DFT results

Cr3Si-type Mo3Sn; vdW-DF-cx; volume of the unit cell 130.6 Å³; number of formula units Z 2; volume per atom 16.32 Å³
YCdGe (P-62m); DFT (PBE); volume of the unit cell 203.7 Å³; number of atoms in the cell 9
BeHg3Te4 (P-4m2); DFT (PBEsol); volume of the unit cell (Z = 1) 249.2 Å³
Ag2GaAlTe4 (I-4); r2SCAN+rVV10; volume of the unit cell 483.0 Å³; number of formula units Z 2; volume per atom 30.19 Å³
zinc-blende AlN; DFT (PBE); volume of the unit cell (8 atoms) 85.25 Å³
In5N4Sb (I-4); DFT (r2SCAN); volume of the unit cell 366.8 Å³; number of formula units Z 2
NbRuRhZn (F-43m); DFT (r2SCAN); volume of the unit cell (Z = 4) 232.3 Å³; volume per atom 14.52 Å³
Sc3NiAl3Si2 (P-62m); MACE-MPA-0 (machine-learned potential); volume of the unit cell (9 atoms) 147.9 Å³; volume per atom 16.43 Å³
Ta7In (Fm-3m); MS-B86bl; volume of the unit cell 586.9 Å³; number of atoms in the cell 32; volume per atom 18.34 Å³
antiperovskite Y3TlC; DFT (r2SCAN); volume of the unit cell 118.4 Å³; number of atoms in the cell 5; volume per atom 23.68 Å³
Ti3NiRh2 (P4/mmm); DFT (r2SCAN); volume of the unit cell 85.62 Å³; number of formula units Z 1
NiSiO3 (R3c); hybrid DFT (HSE06); volume of the unit cell (hexagonal axes) 251.6 Å³; number of formula units Z 6
PbHg4Te5 (I-4m2); DFT (r2SCAN); volume of the unit cell 757.5 Å³; number of atoms in the cell 20; volume per atom 37.87 Å³
AuBiTe2 (P3m1); rev-vdW-DF2; volume of the unit cell 149.7 Å³; number of atoms in the cell 4
HfGeN2 (P4/mmm); PET-OMat-S (machine-learned potential); volume of the unit cell 142.9 Å³; number of atoms in the cell 12
TaHfWMo (F-43m); AM05; volume of the unit cell (16 atoms) 271.6 Å³
Mg2Cu (Fddd); HSEsol; volume of the unit cell 853.4 Å³; number of atoms in the cell 48
W3TiN4 (P3m1); DFT (r2SCAN); volume of the unit cell (8 atoms) 94.64 Å³
Ca2WO5 (P21/c); DFT (r2SCAN); volume of the unit cell (Z = 4) 410.6 Å³; volume per atom 12.83 Å³
BaPd3Ge2 (P6/mmm); DFT (r2SCAN); volume of the unit cell 119.0 Å³; number of formula units Z 1
RhB2 (Pmmn); DFT (LDA); volume of the unit cell (6 atoms) 53.68 Å³
Tl2CdF4 (I4/mmm); HSEsol; volume of the unit cell (Z = 2) 253.5 Å³
Ga4P4Se3S13 (P1); r2SCAN+rVV10; volume of the unit cell (24 atoms) 572.4 Å³
RuIr2 (Immm); MACE-MPA-0 (machine-learned potential); volume of the unit cell (6 atoms) 85.59 Å³; volume per atom 14.26 Å³